orthorhombic Ga₅P₂As₃ in Imm2, #44 was studied in WC, where its unit-cell volume equals 441.7 Å³, its number of formula units Z equals 2 and its volume per atom equals 22.08 Å³.
Within PET-MAD-S 1.6 (machine-learned potential), ZrGaInAl in Pmmm (remark: doubtful: it relaxed to a cell whose proportions differ from the given one's by over 8%) is found to have a unit-cell volume of 75.21 Å³ and a number of formula units Z of 1.